According to mBJ, a neutral vacancy on the Sb sublattice (V_Sb) (site 3 of 3) in GaAl5As3Sb3 (#8) (24-atom host supercell) (remark: doubtful: the moment doesn't fit the electron count, so bands are partly filled on this k-mesh) has a total spin moment per cell of 0.556 μB and a maximum local spin moment of 0.041 μB.
At the mBJ level, B at the Si position (B_Si) (site 4 of 8) in GeSi2 (#6) (1 out of 16) shows a calculated largest energy gap near the Fermi level of 0.962 eV and a calculated energy gap between occupied and unoccupied states of 0.000 eV.
According to r2SCAN meta-GGA, BaCaCu2 (#38) has a ΔEf of -0.02 eV atom⁻¹.
At the r2SCAN meta-GGA level, Pd2ZnAl (#123) shows a Vzz(Pd) of 0.43 ×10²¹ V/m², a palladium electric field gradient (EFG) asymmetry parameter of 0.00, an abs(CQ) for Pd of 6.90 MHz, a highest Pd NQR frequency of 2.07 MHz, a Vzz(Zn) of -0.53 ×10²¹ V/m² and a zinc electric field gradient (EFG) asymmetry parameter of 0.00.
At the r2SCAN meta-GGA level, Ni2ZnP2 (#12) shows an imaginary part of the interband dielectric function at 3 eV of 14 and an imaginary part of the interband dielectric function at 5 eV of 11.
Measurements on B2O3 (amorphous) find a Debye temperature of 259 K (from elastic constants, sound velocities). At the r2SCAN meta-GGA level, α-B2O3 (#152) shows a maximum phonon wavenumber of 1588 cm^-1, a highest zone-centre LO frequency of 1588 cm^-1, an arithmetic mean of the phonon frequencies of 714 cm^-1, a Debye temperature ΘD based on the mean phonon frequency ⟨ω⟩ of 1370 K, a maximum phonon gap of 76 cm^-1 and a zero-point energy (ZPE) of 132.9 meV atom⁻¹.
At the r²SCAN+U level, LaEuCuO4 (#107) shows a mean Bader charge on lanthanum atoms of 2.10 e, a mean Bader charge on europium atoms of 2.05 e, a mean Bader charge on copper atoms of 1.05 e and a mean Bader charge on oxygen atoms of -1.30 e.
According to r²SCAN+rVV10, C9H7N3OS (#2) has a calculated Eg^dir of 2.41 eV.
At the r²SCAN+U level, a disordered solid solution of (Ni0.75Mg0.25)2V2O7 (#14) shows a mass per unit volume of 4.15 g/cm^3 and an excess volume relative to Vegard's law of -0.1 %.
According to r²SCAN+rVV10, SrEu2I6 (#162) has a ΔEf of -1.85 eV atom⁻¹.
According to r2SCAN meta-GGA, MnFe6Co2 (#12) has a Vzz(Mn) of -0.25 ×10²¹ V/m², a manganese electric field gradient (EFG) asymmetry parameter of 0.06, an abs(CQ) for Mn of 1.99 MHz, a highest Mn NQR frequency of 0.598 MHz, a Vzz(Co) of 1.38 ×10²¹ V/m² and a cobalt electric field gradient (EFG) asymmetry parameter of 0.31.
According to r2SCAN meta-GGA, Mg3Ag2Au2 (C2/m) has a total DOS at the Fermi energy calculated with SOC of 0.28 per eV per atom.
According to GGA-PBEsol, Sn at the In position (Sn_In) in D019 Ti3In (1 out of 6) has a ΔE_sub of -0.79 eV.
According to r2SCAN meta-GGA, Ca2ZrTiGe2O10 (#2) (temperature: 600 K) has a median mean free path (MFP) of heat-conducting phonons of 2.8 nm, a median speed of heat-carrying phonons of 3.1 km/s and a thermal-conductivity-weighted median phonon lifetime of 0.96 ps.
According to r2SCAN meta-GGA, the (0001) face of Zr16N17 (#164) (remark: on (0001), O next to Zr, H to N) has a dissociative adsorption barrier of gas-phase H2O (r2SCAN) of 0.43 eV, an Ea(H2O* dissociation, r2SCAN) of 0.77 eV and a transition-state energy ETS for dissociative adsorption of H2O (r²SCAN) of 0.43 eV.
At the r2SCAN meta-GGA level, PrOs2B2 (Fddd) shows a one-dimensional rms displacement of Pr atoms at 0 K of 0.035 Å, a one-dimensional rms displacement of Os atoms at 0 K of 0.028 Å and a one-dimensional rms displacement of B atoms at 0 K of 0.058 Å.
At the r2SCAN meta-GGA level, Na3Pu3TaS8 (#166) shows a calculated energy gap Eg in the insulating spin channel of 2.67 eV.
At the MACE-MPA-0 (machine-learned potential) level, a neutral vacancy on the S sublattice (V_S) in Mg4STe3 (#25) (32-atom cell, μi = μi(pure element)) shows a formation enthalpy of 4.33 eV.
According to r²SCAN+rVV10, CsLuGeS3 (P21/m) has a Ge–S nearest-neighbor distance of 2.30 Å, a Lu–S nearest-neighbor distance of 2.63 Å and a Cs–S nearest-neighbor distance of 3.47 Å.
According to r²SCAN with hybrid band edges, amorphous Si0.6Y0.4O1.54N0.17 on 4H-SiC (remark: a learned potential made the glass; this method failed a lab check: barrier for electrons) has a CBO (insulator minus the semiconductor) of 1.61 eV.
At the r2SCAN meta-GGA level, Au4GaBi2Sb (#10) shows a bare Drude plasma energy of 7.34 eV, a minimum unscreened ħω_p over polarizations of 6.85 eV, a lowest plasmon energy of 9.88 eV, a localised surface plasmon Q factor (−ε1/ε2) for 633 nm light of 1.2, a solar absorptance αs (opaque) of 17 % and a daylight transmission at 10 nm thickness of 16 %.
According to DFT-LDA, HgZn4SSe4 (R3m) (remark: doubtful: it includes the strain energy of another functional's geometry) has a ΔEf of -0.56 eV atom⁻¹.
According to r²SCAN+rVV10, Na2AsI5 (#8) has an average atomic basin volume of sodium from Bader analysis of 11.1 Å3, an average atomic basin volume of arsenic from Bader analysis of 19.5 Å3 and an average atomic basin volume of iodine from Bader analysis of 53.2 Å3.
According to r²SCAN+rVV10, the La2Si2O7 (011)/GaP (110) interface has a work of interfacial separation of 0.829 J m⁻², a minimum distance across the interface d_min of 1.95 Å and an interface dipole Δ of -3.11 eV.
According to r2SCAN meta-GGA, Zr3Pd (#223) has a small-sphere absorption in water over the 400–700 nm range of 17 μm²/μm³ and a small-sphere absorption in water over the 700–1350 nm range of 3.4 μm²/μm³.
According to r²SCAN+SOC, Li4Cu (#139) has a density of electronic states g(E) within roughly 0.2 eV on either side of the Fermi level of 0.383 states/eV per atom.
Measurements on MgO (Fm-3m) find a band gap of 7.7 eV (direct, optical). According to HLE17, MgO has a calculated minimum direct band gap of 5.639 eV.
According to r2SCAN meta-GGA, Y2Cr2C3 (#12) has a r.m.s. amplitude of vibration of yttrium parallel to the a axis at 298 K of 0.072 Å, a root mean square displacement (RMSD) of Y along the crystallographic b axis at 298 K of 0.066 Å, a u_rms of Y along c at 298 K of 0.062 Å, a r.m.s. amplitude of vibration of chromium parallel to the a axis at 298 K of 0.054 Å, a root mean square displacement (RMSD) of Cr along the crystallographic b axis at 298 K of 0.065 Å and a u_rms of Cr along c at 298 K of 0.061 Å.
At the r2SCAN meta-GGA level, filled skutterudite LaFe4Sb12 shows a net magnetization of 0.00 μB per atom.
At the r2SCAN meta-GGA level, CsGdO2 (#194) shows a ΔE_hull of 0.0 meV atom⁻¹, an atomisation energy per atom of 5.41 eV atom⁻¹ and a mass per unit volume of 7.01 g/cm^3.
At the r2SCAN meta-GGA level, Cu2InBS4 (#121) shows a net magnetization of 0.00 μB per atom.
At the r2SCAN meta-GGA level, NaBS2O8 (P2/c) (at 300 K) shows a median speed of heat-carrying phonons of 2.4 km/s.